Computed values

- Ga₂Pt₈Sb in #12: r²SCAN average net Bader charge per Pt atom -0.37 e, average net Bader charge per Ga atom 0.94 e, average net Bader charge per Sb atom 1.05 e
- NbCeO₄ in #15: r²SCAN+U maximum phonon frequency 817 1/cm, frequency of the highest longitudinal optical (LO) mode at the Γ point 814 1/cm, DOS-weighted average phonon frequency ωav 340 1/cm, Debye temperature from the mean phonon frequency 652 K, largest gap in the phonon spectrum 75 1/cm, zero-point energy 63.3 meV atom⁻¹
- Zn₃MgY in #63: r²SCAN hyperbolic window width 0.00 eV, average imaginary part of the interband relative permittivity (800–2500 nm) 51
- FeSrGe₃ in #107: r²SCAN product of resistivity and electron mean free path along the least favourable axis 69.7 ×10⁻¹⁶ Ω m²
- Cu2MgGeSe4 in I-42m, (101) surface, ending in half a plane of Mg over Se, from the bulk band edges: r²SCAN surface ionization potential 5.19 eV
- Nb₄Pt₂N₃ in #194, spin-unpolarized: r²SCAN density 11.71 g/cm³, cohesive energy per atom 6.71 eV/atom, density of states at the Fermi level 0.297 per eV per atom
- ReSrO₄ in #14: r²SCAN volume 14.4 Å³ per atom
- In₂ZnSr₃Ba₃ in #189: r²SCAN occupation n_5p per In atom 3.3, barycentre of the filled part of the In 5p band referenced to the Fermi energy -0.85 eV